With r2SCAN+SOC, we obtain for Ca$_2$SnTe$_3$ (space group Immm) (remark: The undoped crystal's own electrons and holes change the coefficient by 10 μV/K or more up to 10¹⁸ per cm³ at 900 K, and the second set's often at heavier doping and lower temperature too. Those values hang on the gap, and on giving electrons and holes the same relaxation time. r2SCAN usually makes a gap too narrow. HSE06 gives these bands a gap of 1.51 eV) a undoped carriers of each sign (600 K) of 5.8e+14 per cm³ and a undoped carriers of each sign (900 K) of 6.7e+16 per cm³.

Calculations on ScInS$_2$ (space group R3m) with r2SCAN+SOC (remark: The undoped crystal's own electrons and holes change the coefficient by 10 μV/K or more up to 10¹⁸ per cm³ at 600 K and up to 10¹⁹ at 900 K, and the second set's often at heavier doping and lower temperature too. Those values hang on the gap, and on giving electrons and holes the same relaxation time. r2SCAN usually makes a gap too narrow. HSE06 gives these bands a gap of 0.88 eV) yield a undoped carriers of each sign (300 K) of 8.7e+14 per cm³, a undoped carriers of each sign (600 K) of 3.7e+17 per cm³ and a undoped carriers of each sign (900 K) of 4e+18 per cm³.